Within HSE06, Co3In2B2 (space group Cmmm) is found to have a theoretical bandgap energy of 0.00 eV.

Within PBEsol+DMFT, Ti6O (space group P-31m) (under uniaxial strain of +2% in the [0001] direction) is found to have a theoretical bandgap energy of 0.00 eV.

Y2PdAl (space group Amm2) was studied in r²SCAN+rVV10, where its theoretical bandgap energy equals 0.00 eV.

Within HSE12+SOC, a sheet of WMo2S6 (space group Cm) (1L nanosheet) is found to have a theoretical bandgap energy of 2.10 eV.

Within r²SCAN+U, FrMnGaF6 (space group Imma) is found to have a theoretical bandgap energy of 3.41 eV.

Within r²SCAN+rVV10, KLaTe2 (space group R-3m) is found to have a theoretical bandgap energy of 1.91 eV.

RbN3 (space group R-3m) (same cell size and shape as KN3) was studied in HSE06, where its theoretical bandgap energy equals 5.40 eV.

Th3RuAsO4Te (space group P4/nmm) (spin-unpolarized) was studied in r2SCAN, where its theoretical bandgap energy equals 0.00 eV.

Within HSE06, LiZr6BCl12 (space group R-3) is found to have a theoretical bandgap energy of 1.09 eV.

RaSeS2 (space group P-42_1m) was studied in HSE06, where its theoretical bandgap energy equals 2.32 eV.

Within HSE06, TbHoO2(CN2) (space group P3m1) (remark: 4f levels left out) is found to have a theoretical bandgap energy of 5.18 eV.

Al2In3Ga3N8 (space group P3m1) was studied in LDA, where its theoretical bandgap energy equals 0.38 eV.